First-principles data

[r2SCAN meta-GGA] Au5PdCa (space group I-4m2, tetragonal): Fermi-level DOS including spin-orbit effects = 0.31 per eV per atom
[r2SCAN meta-GGA] Sn2CuNiLa (space group P4/nmm, tetragonal): Fermi-level DOS including spin-orbit effects = 0.49 per eV per atom
[r2SCAN meta-GGA] Au12Ag6Pt (space group R-3, rhombohedral): Fermi-level DOS including spin-orbit effects = 0.30 per eV per atom
[r2SCAN meta-GGA] Au2LaSr (space group Amm2, orthorhombic): Fermi-level DOS including spin-orbit effects = 0.66 per eV per atom
[r2SCAN+rVV10] Y8Ge3AsTe4 (space group R-3m, rhombohedral): Fermi-level DOS including spin-orbit effects = 0.17 per eV per atom
[r2SCAN+rVV10] Nb4AuP2S20 (space group C2/c, monoclinic): Fermi-level DOS including spin-orbit effects = 0.12 per eV per atom
[r2SCAN meta-GGA] IrSrBaO4 (space group I4mm, tetragonal): Fermi-level DOS including spin-orbit effects = 0.37 per eV per atom
[r2SCAN meta-GGA] PuPdS2 (space group P21/c, monoclinic): Fermi-level DOS including spin-orbit effects = 0.65 per eV per atom
[r2SCAN meta-GGA] MnTaTi3 (space group C2/m, monoclinic): Fermi-level DOS including spin-orbit effects = 0.98 per eV per atom, cohesive energy per atom with spin-orbit coupling (SOC) = 4.95 eV/atom
[r2SCAN+rVV10] Y2OTe2 (space group Ibam): Fermi-level DOS including spin-orbit effects = 0.002 per eV per atom
[r2SCAN+rVV10] IrNi2Ba2 (space group R-3m, rhombohedral): Fermi-level DOS including spin-orbit effects = 0.57 per eV per atom
[r2SCAN meta-GGA] Cu3PtY3 (space group Imm2, orthorhombic): Fermi-level DOS including spin-orbit effects = 0.74 per eV per atom, cohesive energy per atom with spin-orbit coupling (SOC) = 4.65 eV/atom
[r2SCAN meta-GGA] Ga2PtLa (space group Cmcm, orthorhombic): Fermi-level DOS including spin-orbit effects = 0.65 per eV per atom
[r2SCAN meta-GGA] AuYO (space group P4/nmm, tetragonal): Fermi-level DOS including spin-orbit effects = 0.03 per eV per atom
[r2SCAN meta-GGA] U4As3N4 (space group Amm2): Fermi-level DOS including spin-orbit effects = 0.70 per eV per atom
[r2SCAN meta-GGA] Sr2Pt3In4 (space group P-62m): Fermi-level DOS including spin-orbit effects = 0.42 per eV per atom